LiS4Ti2 (C2/m, No. 12) | isotropic Eliashberg theory in r2SCAN | isotropic Eliashberg Tc: 0.4 K
Zr4TiN5 (I4/m) | isotropic Eliashberg theory in r2SCAN | isotropic Eliashberg Tc: 15.3 K
In4Li3Y (R-3m, No. 166) | isotropic Eliashberg theory in r2SCAN | isotropic Eliashberg Tc: 3.6 K
hexagonal GePd2 | isotropic Eliashberg theory in PBEsol | isotropic Eliashberg Tc: 0.0 K
BaIn3Pd2 (Cmcm, No. 63) | isotropic Eliashberg theory in r2SCAN | isotropic Eliashberg Tc: 0.7 K
Sc3SeS2 (P-3m1) | isotropic Eliashberg theory in r2SCAN | isotropic Eliashberg Tc: 7.0 K